DFT results

crystal & space group & theory & lightness in the CIE L*a*b* color space & a* & color parameter b* & C* (CIELAB color) \\
\hline
ThSi2 & P6/mmm & DFT-r2SCAN & 84 & 1 & 2 & 2 \\